Computed values

Task: estimate the DFT-LDA result for Mg$_3$ZnY$_2$Si$_4$ (Fmmm, #69).
Answer: unit cell volume 742.6 Å³ and number of atoms in the cell 40

Task: estimate the PET-OMat-S (machine-learned potential) result for In$_2$Ga$_3$Al$_3$N$_8$ (P3m1, #156).
Answer: volume of the unit cell 197.5 Å³, number of atoms in the cell 16 and volume per atom 12.35 Å³

Q: What does r2SCAN+rVV10 give for Ca$_4$BiTe$_2$I (Cmmm, #65)?
A: The unit cell volume is 533.3 Å³ and the number of atoms in the cell is 16.

Q: What does GGA-PBEsol give for TiCo3B2 (P6/mmm)?
A: The unit cell volume is 57.00 Å³ and the number of atoms in the cell is 6.

Q: What does r²SCAN give for Re$_6$Co$_6$Si (R-3m, #166)?
A: The volume of the conventional unit cell (hexagonal axes, 39 atoms) is 470.3 Å³ and the volume per atom is 12.06 Å³.

Q: What does GGA-PBEsol give for HfWTi$_3$C$_5$ (R3m, #160)?
A: The volume of the unit cell (hexagonal axes) is 312.5 Å³, the number of formula units Z is 3 and the volume per atom is 10.42 Å³.

Q: What does SevenNet-l3i5 (machine-learned potential) give for Ag4SiGeSe2S4 (Cm)?
A: The unit cell volume is 573.4 Å³, the number of atoms in the cell is 24 and the volume per atom is 23.89 Å³.

Q: What does r2SCAN+rVV10 give for KNaH2 (Fd-3m)?
A: The unit-cell volume is 1132 Å³ and the number of formula units Z is 16.

Task: estimate the r2SCAN+U result for Ba$_4$Sr$_4$PbFe$_4$Hf$_2$O$_{16}$Br$_6$ (P-4m2, #115).
Answer: unit cell volume (37 atoms) 689.7 Å³

Task: estimate the GGA-PBEsol result for Mg$_4$IrPtIn$_2$ (P-6m2, #187).
Answer: volume of the conventional unit cell 153.6 Å³, number of formula units Z 1 and volume per atom 19.21 Å³

Task: estimate the GGA-PBEsol result for Pb$_2$AlTaO$_6$ (Pmm2, #25).
Answer: unit cell volume (Z = 1) 121.5 Å³ and volume per atom 12.15 Å³

Task: estimate the r²SCAN result for Ni$_2$Zr$_2$Ge$_3$ (Cmcm, #63).
Answer: cell volume (28 atoms) 440.5 Å³ and volume per atom 15.73 Å³

Q: What does r²SCAN give for NbVC (P3m1, #156)?
A: The unit cell volume (3 atoms) is 37.49 Å³.

Q: What does GGA-PBEsol give for Mo3WSe12 (P-1)?
A: The unit cell volume is 350.8 Å³ and the number of formula units Z is 1.

Task: estimate the GGA-PBE result for wurtzite CuCl.
Answer: unit cell volume 80.56 Å³ and number of formula units Z 2

Task: estimate the r²SCAN result for Cu$_{29}$MgO$_{24}$(AsO$_4$)$_4$ (P-1, #2).
Answer: unit cell volume 794.8 Å³ and number of atoms in the cell 74